Simulation summary

calcium mercury oxide Ca₂HgO₃ in #166
functional: PBEsol
volume of the conventional unit cell (hexagonal axes): 283.3 Å³
number of formula units Z: 3
volume per atom: 15.74 Å³

copper aluminum silicide Cu₂AlSi₂ in #164
functional: HISS
conventional cell volume: 73.27 Å³
number of formula units Z: 1
volume per atom: 14.65 Å³

La₆Ge₂PS₃ in #12
functional: r2SCAN+rVV10
unit cell volume (24 atoms): 663.8 Å³
volume per atom: 27.66 Å³

Ta3Bi5 in Pmma
functional: r2SCAN+rVV10
cell volume V (64 atoms): 1795 Å³

Ga₂Sc₂SiO₈ in #12
functional: SevenNet-0 (machine-learned potential)
unit cell volume: 309.4 Å³
number of atoms in the cell: 26

Co-Pt-Pd compound Co₂PtPd in #123
functional: PBEsol
volume of the conventional unit cell: 102.4 Å³
number of formula units Z: 2

LaAgSTe in P21/c
functional: PBE
unit cell volume: 410.6 Å³
number of formula units Z: 4

Rh-Cu-Al compound RhCu₂Al₃ in #65
functional: MACE-MPA-0 (machine-learned potential)
unit cell volume: 158.8 Å³
number of formula units Z: 2
volume per atom: 13.23 Å³

Ti-Pd-In compound TiPdIn₂ in #123
functional: r2SCAN
unit cell volume (Z = 1): 73.24 Å³

GeBiSbSe₄ in #119
functional: PBE
cell volume: 383.8 Å³
number of formula units Z: 2
volume per atom: 27.41 Å³

Ba-Al compound BaAl₂ in #227
functional: WC
unit-cell volume: 597.7 Å³
number of formula units Z: 8
volume per atom: 24.90 Å³

Cs2LiIrO6 in Fm-3m
functional: r2SCAN
unit cell volume (40 atoms): 615.9 Å³

CaMg3O4 in Cmmm
functional: LDA
unit cell volume (Z = 2): 161.3 Å³
volume per atom: 10.08 Å³

platinum germanide PtGe in #198
functional: PBE
conventional cell volume (8 atoms): 134.5 Å³
volume per atom: 16.81 Å³

PbZrO3 in R-3c
functional: r2SCAN
unit cell volume (hexagonal axes, 30 atoms): 425.4 Å³

Sn₅S₂SeTe₂ in #12
functional: r2SCAN+rVV10
unit cell volume (20 atoms): 550.8 Å³
volume per atom: 27.54 Å³